First-principles data

1. FeCrY2 (No. 160): r2SCAN+SOC iron orbital moment m_orb for S ∥ c 0.032 Bohr magnetons
2. MnInMoF6 (P-31c): r2SCAN+SOC molybdenum orbital moment m_orb for S ∥ c -0.074 Bohr magnetons, orbital magnetic moment of molybdenum with spins along [1 −1 0] -0.066 Bohr magnetons
3. RuCoY (No. 74): r2SCAN+SOC Co orbital moment for magnetization along the b axis 0.074 Bohr magnetons
4. VPt9In2 (P4/mmm): r2SCAN+SOC vanadium orbital moment m_orb for S ∥ c 0.073 Bohr magnetons, V orbital moment for magnetization along the a axis 0.054 Bohr magnetons
5. CuPt3Pd12 (No. 123): r2SCAN+SOC copper orbital moment m_orb for S ∥ c 0.010 Bohr magnetons, Cu orbital moment for magnetization along the a axis 0.009 Bohr magnetons
6. Fe2TaTi (No. 225): r2SCAN+SOC Ti orbital moment for magnetization along the a axis -0.035 Bohr magnetons, Ta orbital moment for magnetization along the a axis -0.007 Bohr magnetons, Fe orbital moment for magnetization along the a axis 0.029 Bohr magnetons
7. AlCoFe2 (No. 99): r2SCAN+SOC cobalt orbital moment m_orb for S ∥ c 0.050 Bohr magnetons, Co orbital moment for magnetization along the a axis 0.059 Bohr magnetons
8. Ir2CoMo (No. 63): r2SCAN+SOC cobalt orbital moment m_orb for S ∥ c 0.049 Bohr magnetons
9. Fe3V2Nb (No. 123): r2SCAN+SOC vanadium orbital moment m_orb for S ∥ c -0.022 Bohr magnetons, Nb orbital moment for magnetization along the a axis -0.008 Bohr magnetons, V orbital moment for magnetization along the a axis -0.024 Bohr magnetons
10. Zr4Co3Ru (Pmmm): r2SCAN+SOC ruthenium orbital moment m_orb for S ∥ c 0.002 Bohr magnetons
11. IrCo (No. 141): r2SCAN+SOC cobalt orbital moment m_orb for S ∥ c 0.065 Bohr magnetons, iridium orbital moment m_orb for S ∥ c -0.015 Bohr magnetons, Ir orbital moment for magnetization along the a axis -0.025 Bohr magnetons
12. SrMg2VF8 (Cmmm): r2SCAN+SOC vanadium orbital moment m_orb for S ∥ c -0.029 Bohr magnetons, V orbital moment for magnetization along the b axis -0.024 Bohr magnetons